At the r2SCAN level, BaAg6O4 (space group Pnna, orthorhombic) shows a single-crystal elastic constant C44 of 15.5 GPa, a single-crystal elastic constant C55 of 11.8 GPa and a single-crystal elastic constant C66 of 9.8 GPa.

According to r2SCAN, YNiRh2B (space group P4/mmm, tetragonal) has a DOS at the Fermi level of 0.053 per eV per atom.

At the r2SCAN+rVV10 level, PtC10N2H8Cl2F2 (space group P-1, triclinic) shows an electron band mass of 3.10 m_0.

At the r2SCAN+U+rVV10 level, CuC3H2O4·H2O (space group Pmn21, orthorhombic) shows a ΔHf of -0.9 eV atom⁻¹.

At the r2SCAN level, a defect pair of the silicon vacancy and substitutional carbon on the silicon site in beta-trisilicon tetranitride (remark: C_Si–v_Si can rearrange into a lower defect; v_Si can rearrange into a lower defect) shows an E_bind (positive = bound) for C_Si (q = 0) + V_Si (q = 0) -> (C_Si–V_Si) (q = 0) of 2.42 eV.

According to r2SCAN+rVV10, Fr2CoMnS4 (space group Fddd, orthorhombic) has an absolute local spin moment on Co including SOC of 2.39 μ_B, an absolute local spin moment on Mn including SOC of 3.11 μ_B and an absolute local spin moment on S including SOC of 0.15 μ_B.

At the r2SCAN+U level, iron(III) selenite (space group P63/m, hexagonal) shows a mean Fe on-site force constant of 246 N/m, a mean Se on-site force constant of 542 N/m and a mean O on-site force constant of 231 N/m.

According to r2SCAN, Ba3Pd3Sn (space group Cmcm) has a plasma frequency of 2.15 eV, a Fermi-surface rms average of vF of 2.84 ×10⁵ m/s, an electrical resistivity times electron MFP of 33.8 ×10⁻¹⁶ Ω m², a minimum plasma frequency of 1.48 eV, a largest principal plasma frequency of 2.94 eV and a product of resistivity and electron mean free path along the most favourable axis of 20.8 ×10⁻¹⁶ Ω m².

According to r2SCAN, Ca2Pd2Sn (space group Fdd2, orthorhombic) has a Re εr at 633 nm wavelength of -7.0 and an ε2 at 633 nm of 15.

According to r2SCAN, Dy3Os (space group Pnma, orthorhombic) has a ΔHf of -0.3 eV atom⁻¹.

According to r2SCAN+rVV10, GdInTeSe (space group R3m, rhombohedral) has a maximum sphere-projected spin moment of 7.00 μ_B.

At the GW (G0W0@r2SCAN) level, Rb3Er(PO4)2 (space group P-3m1, trigonal) (remark: 4f levels left out) shows a theoretical direct gap Eg^dir of 8.23 eV, a spectral weight of the quasiparticle peak at the VBM of 0.80 and a quasiparticle renormalization factor Z at the CBM of 0.88.

According to r2SCAN, Co7Al3 (space group C2/m) has an atomic volume of 11 Å^3/atom.

According to r2SCAN, Sr2As6O11 (space group P1, triclinic) (remark: signs depend on the cell's orientation) has a piezoelectric coefficient e21 of 0.03 C m⁻², a piezoelectric coefficient e22 of -0.22 C m⁻², a piezoelectric coefficient e23 of -0.01 C m⁻², a piezoelectric coefficient e24 of -0.09 C m⁻², a piezoelectric coefficient e25 of -0.10 C m⁻² and a piezoelectric coefficient e26 of 0.37 C m⁻².

At the phonons alone in r2SCAN, at 300 K level, Li2La3Se4 (space group R-3m) (spin-orbit: if heavy) shows an intrinsic (phonon-limited) resistivity ρe-ph at room temperature (r²SCAN plus SOC correction, if any) of 71.58 μΩ-cm and an electronic mean free path ℓ at room temperature from r²SCAN, with any spin–orbit coupling correction included of 3.2 nm.

At the PBEsol level, CoNiZrSi2 (space group F222, orthorhombic) shows a ΔHf of -0.9 eV atom⁻¹.